DFT results

When Ta2O5 [Cmmm, no. 65] is calculated with MACE-MPA-0 (machine-learned potential), the unit cell volume (14 atoms) is 198.8 Å³.
When stannite Ag2CdGeSe4 [I-42m, no. 121] is calculated with MACE-MPA-0 (machine-learned potential), the cell volume V is 440.2 Å³ and the number of formula units Z is 2.
When Ti3NiZn2 [P4/mmm, no. 123] is calculated with r2SCAN+rVV10, the cell volume V (Z = 1) is 87.84 Å³.
When 2H-MoSe2 is calculated with revPBE+D3, the conventional cell volume is 113.6 Å³, the number of atoms in the cell is 6 and the volume per atom is 18.93 Å³.